Simulation summary

Within PBEsol, BeZn₃STe₃ [R3m] is found to have a unit-cell volume (hexagonal axes) of 577.1 Å³, a number of atoms in the cell of 24 and a volume per atom of 24.05 Å³.
Within HSE06, Mg₄GeSe₄S [Cm] is found to have a unit cell volume of 406.6 Å³ and a number of atoms in the cell of 20.